First-principles data

Within r2SCAN+rVV10, Rb3Pa3HfSe8 in R-3m is found to have a per-atom electron population of the occupied Rb(4p) states of 6.0, a centroid of the occupied Rb 4p PDOS (E_VBM = 0) of -12.49 eV, a per-atom electron population of the occupied Pa(6d) states of 2.5, a per-atom electron population of the occupied Pa(5f) states of 1.8, a centroid of the occupied Pa 5f PDOS (E_VBM = 0) of -0.90 eV and a per-atom electron population of the occupied Hf(5d) states of 2.7.
Within r2SCAN, CaYCuS3 in #11 is found to have a per-atom electron population of the occupied Y(4d) states of 1.8, a per-atom electron population of the occupied Cu(3d) states of 9.7, a centroid of the occupied Cu 3d PDOS (E_VBM = 0) of -2.19 eV, a per-atom electron population of the occupied S(3p) states of 5.0 and a centroid of the occupied S 3p PDOS (E_VBM = 0) of -3.32 eV.
Within r2SCAN+rVV10, SbAsTeSe2 in #160 is found to have a per-atom electron population of the occupied Te(5s) states of 1.9, a centroid of the occupied Te 5s PDOS (E_VBM = 0) of -11.35 eV, a per-atom electron population of the occupied Te(5p) states of 4.0, a centroid of the occupied Te 5p PDOS (E_VBM = 0) of -3.01 eV, a per-atom electron population of the occupied Se(4p) states of 4.4 and a centroid of the occupied Se 4p PDOS (E_VBM = 0) of -3.10 eV.
Within r2SCAN+rVV10, C16H20MnN6O8 in P-1 is found to have a per-atom electron population of the occupied Mn(3d) states of 5.2, a centroid of the occupied Mn 3d PDOS (E_VBM = 0) of -1.84 eV, a per-atom electron population of the occupied C(2p) states of 2.4, a centroid of the occupied C 2p PDOS (E_VBM = 0) of -6.42 eV, a per-atom electron population of the occupied O(2p) states of 4.9 and a centroid of the occupied O 2p PDOS (E_VBM = 0) of -5.20 eV.
Cs2RbNpCl6 in #14 was studied in r2SCAN+U, where its per-atom electron population of the occupied Cs(5p) states equals 6.0, its centroid of the occupied Cs 5p PDOS (E_VBM = 0) equals -8.16 eV, its per-atom electron population of the occupied Rb(4p) states equals 6.0, its centroid of the occupied Rb 4p PDOS (E_VBM = 0) equals -10.57 eV, its per-atom electron population of the occupied Np(6d) states equals 1.7 and its per-atom electron population of the occupied Np(5f) states equals 4.2.
CrCo2Ni in #123 was studied in r2SCAN, where its per-atom electron population of the occupied Cr(3d) states equals 5.0, its DOS-weighted average of E − EF over occupied Cr 3d states equals -2.88 eV, its per-atom electron population of the occupied Co(3d) states equals 7.8, its DOS-weighted average of E − EF over occupied Co 3d states equals -2.75 eV, its per-atom electron population of the occupied Ni(3d) states equals 8.8 and its DOS-weighted average of E − EF over occupied Ni 3d states equals -2.51 eV.
Cr(NH3)2HP2O7·3H2O in #2 was studied in r2SCAN+U+rVV10, where its per-atom electron population of the occupied P(3p) states equals 1.1, its centroid of the occupied P 3p PDOS (E_VBM = 0) equals -5.63 eV, its per-atom electron population of the occupied O(2p) states equals 5.0 and its centroid of the occupied O 2p PDOS (E_VBM = 0) equals -3.53 eV.
Within r2SCAN+rVV10, Rb2LiNp2S6 in #12 is found to have a per-atom electron population of the occupied Rb(4p) states of 6.0, a centroid of the occupied Rb 4p PDOS (E_VBM = 0) of -10.70 eV, a per-atom electron population of the occupied Np(6d) states of 2.5, a per-atom electron population of the occupied Np(5f) states of 3.9, a centroid of the occupied Np 5f PDOS (E_VBM = 0) of -1.06 eV and a per-atom electron population of the occupied S(3p) states of 4.6.
C4H14N2O16Se6Zn2 in #2 was studied in r2SCAN+rVV10, where its per-atom electron population of the occupied C(2p) states equals 2.9, its centroid of the occupied C 2p PDOS (E_VBM = 0) equals -5.26 eV, its per-atom electron population of the occupied Se(4p) states equals 2.1, its centroid of the occupied Se 4p PDOS (E_VBM = 0) equals -4.76 eV, its per-atom electron population of the occupied O(2p) states equals 4.9 and its centroid of the occupied O 2p PDOS (E_VBM = 0) equals -2.75 eV.
BaIn3Al in I4mm was studied in r2SCAN, where its per-atom electron population of the occupied Ba(5p) states equals 6.0, its DOS-weighted average of E − EF over occupied Ba 5p states equals -14.15 eV, its per-atom electron population of the occupied In(5s) states equals 1.1, its DOS-weighted average of E − EF over occupied In 5s states equals -5.70 eV, its per-atom electron population of the occupied In(5p) states equals 2.2 and its DOS-weighted average of E − EF over occupied In 5p states equals -2.91 eV.
TaW2MnB4 in #25 was studied in r2SCAN, where its per-atom electron population of the occupied Ta(5d) states equals 4.0, its DOS-weighted average of E − EF over occupied Ta 5d states equals -4.01 eV, its per-atom electron population of the occupied W(5d) states equals 4.9, its DOS-weighted average of E − EF over occupied W 5d states equals -4.00 eV, its per-atom electron population of the occupied Mn(3d) states equals 5.7 and its DOS-weighted average of E − EF over occupied Mn 3d states equals -2.96 eV.
Within r2SCAN+rVV10, Ba2AgAuAs2 in #187 is found to have a per-atom electron population of the occupied As(4s) states of 1.8, a DOS-weighted average of E − EF over occupied As 4s states of -10.94 eV, a per-atom electron population of the occupied As(4p) states of 4.5 and a DOS-weighted average of E − EF over occupied As 4p states of -2.66 eV.